Calculated properties

Within r2SCAN meta-GGA, the silicon-magnesium pair (SiAl–MgAl) in sapphire (Al₂O₃) is found to have an E(d = 3.85 Å) − E(nearest pair) for q = 0 (lowest found) of 0.23 eV.